Crystal  Space group  Theory  Result
orthorhombic RuSi2Th  Cmcm, No. 63  PBEsol, harmonic  lowest Γ-point optical phonon frequency (PBEsol, negative if imaginary) -10 1/cm; ω_max(Γ) (PBEsol, no NAC) 386 1/cm; PBEsol-calculated frequency of the lowest-lying cell-doubling phonon (negative for an unstable mode) -48 1/cm; PBEsol frequency of the most unstable phonon mode (negative, or 0 if no mode is unstable) -48 1/cm; highest phonon frequency calculated with PBEsol 399 1/cm
BaMg4Ge3  P4/mmm  r²SCAN  net spin moment 0.0 Bohr magnetons per atom
orthorhombic Rb2S2 (dirubidium disulfide)  Immm, No. 71  derived from G0W0 with the Bethe-Salpeter equation (from r2SCAN)  calculated absolute offset of the optical energy gap from 3.9 eV 1.40 eV
tetragonal Na4Te20Tl15  I4, No. 79  r2SCAN+rVV10  min. optical phonon freq. 23 1/cm; maximum zone-center phonon frequency without the nonanalytic correction 154 1/cm; in-phase vibration frequency of Na and its periodic replicas 84 1/cm
cubic IrSc2  Fd-3m, No. 227  r²SCAN  V/N 19 Å³/atom
Au2Sn2Bi  P63/mmc  r²SCAN  shear elastic modulus 17 GPa; Young's modulus (Y) 48 GPa
Tl2MgSe4  I-4  HSE06  calculated lowest direct bandgap 1.32 eV
trigonal BN2Sc  P3m1, No. 156  PET-OMat-S (machine-learned potential)  V/N 10 Å³/atom
Zr3Al  Pm-3m  PBEsol  electron mean free path λ (300 K) 4.871 nm
trigonal Cs2PuCl6 (cesium hexachloroplutonate(IV))  P-3m1, No. 164  LDA  attenuation length at a wavelength of 30.4 nm from time-dependent DFT 69.5 nm; attenuation length at a wavelength of 58.4 nm from time-dependent DFT 11.6 nm; TDDFT reflectance at 30.4 nm 0.41 %; TDDFT reflectance at 58.4 nm 9.9 %; α⁻¹(30.4 nm)/α⁻¹(58.4 nm) 6.0
Cr4Se3S  P2  r²SCAN  net spin moment 0.0 Bohr magnetons per atom
triclinic Ag4Cl12Mn2Na  P-1, No. 2  r2SCAN+U+rVV10  net spin moment 0.1 Bohr magnetons per atom